La2FeRuAl6 (P4/mmm, #123), 1/1 SL by DFT-r2SCAN -> density 4.963 g/cm³, mean distance to the nearest neighbour 2.488 Å, lattice constant a 4.641 Å, lattice constant c 9.266 Å, mean distance from Ru to its 6 nearest neighbours 2.342 Å, mean distance from Fe to its 6 nearest neighbours 2.296 Å
Na3AlP2 (Ibam, #72), electrons as charge carriers by HSE06 with spin–orbit coupling -> highest power factor over relaxation time (with a coefficient of at least 100 microvolt per K, 600 K) 26 ×10¹⁰ W/(m K² s)
HfPd5 (Cmmm, #65), same cell size and shape as MoPd5 by DFT-HSE06 -> calculated band gap 0.00 eV
SrYAu2Ge2 (P-3m1, #164) by DFT-r2SCAN -> reflectance (450 nm) 35 %, reflectance (550 nm) 51 %, reflectance (633 nm) 56 %, reflectance (650 nm) 59 %
Co1.5Rh0.5MnGe (Fm-3m), random alloy by DFT-r2SCAN -> mixing energy 7.5 meV/atom, interaction parameter 0.080 eV per shared site, net spin moment 1.26 μB/atom, density 9.15 g/cm³, volume above Vegard's law 0.9 %
Sc2GeTe4 (C2/m, #12), Ge vacancy defect (Vac_Ge) by DFT-HSE06 -> transition level above valence band (0/-1) 0.00 eV, transition level below conduction band (0/-1) 0.80 eV, transition level above valence band (-1/-2) 0.02 eV, transition level below conduction band (-1/-2) 0.78 eV
YScSi2O7 (C2) by DFT-r2SCAN -> formation energy -3.47 eV/atom
CsMg4SbBi2 (P4/mmm, #123) by DFT-PBEsol (remark: doubtful) -> mean electronic relative permittivity 10.53, long-wavelength refractive index (mean over directions) 3.244
strontium monoaluminate (SrAl2O4) (Ama2, #40) by DFT-r2SCAN -> quadrupole coupling size (Al) 2.43 MHz, highest NQR line (Al) 0.695 MHz
CaPd3Rh4O12 (Im-3, #204) by DFT-r2SCAN -> Curie temperature 63 K, mean field temperature 75 K, Curie Weiss temperature 75 K, magnon bandwidth 104 meV
SrY2Au2 (P4/mbm, #127) by DFT-r2SCAN -> interband ε2 (0.5 eV) 77, interband ε2 (0.75 eV) 41, interband ε2 (1 eV) 33, interband ε2 (1.25 eV) 29, interband ε2 (1.5 eV) 21, interband ε2 (2 eV) 11
K2H2S (C2/c) by DFT (LDA) -> lowest optical phonon at the zone centre (negative if imaginary) -41.46 cm⁻¹